{"compound": "amorphous Sb36Se33Te31", "method": "r2SCAN+rVV10", "remark": "a learned potential made the glass", "harmonic heat capacity at 500 K [J/g·K]": 0.226, "harmonic heat capacity at 600 K [J/g·K]": 0.226}
{"compound": "amorphous Zn67Ga25In8 oxide", "method": "r2SCAN+rVV10", "remark": "a learned potential made the glass", "harmonic heat capacity at 500 K [J/g·K]": 0.551, "harmonic heat capacity at 600 K [J/g·K]": 0.566}